crystal	space group	method	result
C10H8Cl2N2OPb	C2	r²SCAN+rVV10	N 2p orbital occupancy per atom 2.9; barycentre of the filled part of the N 2p band referenced to the valence band edge Ev -5.21 eV; H 1s orbital occupancy per atom 0.7; barycentre of the filled part of the H 1s band referenced to the valence band edge Ev -6.14 eV; Pb 6s orbital occupancy per atom 2.0; barycentre of the filled part of the Pb 6s band referenced to the valence band edge Ev -5.66 eV
Ba2RuAuN	P4/mmm	r²SCAN+rVV10	N 2p orbital occupancy per atom 4.2; EF-referenced center of mass of the occupied N 2p partial DOS -3.99 eV